DFT results

Crystal  Space group  Theory  Mean Bader charge (Pr) [e]  Mean Bader charge (Rh) [e]  Mean Bader charge (Sn) [e]
PrRhSn  No. 189  DFT-r2SCAN  1.46  -1.26  -0.19